DFT results

BaMgAu2 [Pnma] / r²SCAN / bare Drude plasma energy 3.30 eV / lowest of the three principal unscreened plasma energies 3.18 eV / position of the lowest plasmon resonance 7.94 eV / localized surface plasmon resonance quality factor −ε1/ε2 at 633 nm 0.75 / opaque-surface solar absorptance α_sol 38 % / visible transmittance T_vis at a film thickness of 10 nm 41 %
BaMgAu2Sn [I-4m2] / r²SCAN / bare Drude plasma energy 4.10 eV / lowest of the three principal unscreened plasma energies 3.81 eV / position of the lowest plasmon resonance 9.57 eV / localized surface plasmon resonance quality factor −ε1/ε2 at 633 nm 0.38 / opaque-surface solar absorptance α_sol 41 % / visible transmittance T_vis at a film thickness of 10 nm 27 %